Calculated properties

Formula  Space group  Functional  Result
Pt3Ru  #65  DFT-HSE06  conventional cell volume 117.1 Å³; number of formula units Z 2
CrGe2Mn  #225  DFT (LDA)  conventional cell volume (Z = 4) 195.6 Å³; volume per atom 12.23 Å³
SrMgO2  I41/amd  DFT-r2SCAN  conventional cell volume 217.3 Å³; number of atoms in the cell 16
InS  #12  r2SCAN+D4  conventional cell volume (Z = 4) 191.3 Å³; volume per atom 23.92 Å³
O6SnSr2Ti  #225  SevenNet-l3i5 (machine-learned potential)  conventional cell volume 522.8 Å³; number of formula units Z 4; volume per atom 13.07 Å³
Ni2RuSi6  #164  DFT (LDA)  conventional cell volume 120.9 Å³; number of atoms in the cell 9; volume per atom 13.43 Å³
Pt2Ru4TaW  #12  DFT-r2SCAN  conventional cell volume (Z = 2) 233.1 Å³; volume per atom 14.57 Å³
ErPt4Si3Sr2  #115  MACE-MPA-0 (machine-learned potential)  conventional cell volume 203.5 Å³; number of atoms in the cell 10
KLi16Tl15Zn16S32  P1  DFT-r2SCAN  conventional cell volume 1659 Å³; number of formula units Z 1
rock-salt LaAs  Fm-3m  MACE-MPA-0 (machine-learned potential)  conventional cell volume 238.7 Å³; number of formula units Z 4
Mg2InB2  P63/mmc  DFT-r2SCAN  conventional cell volume (Z = 2) 145.0 Å³
tetradymite-type Sb2SeTe2  #166  PBE+D3(BJ)  conventional cell volume (hexagonal axes) 445.2 Å³; number of formula units Z 3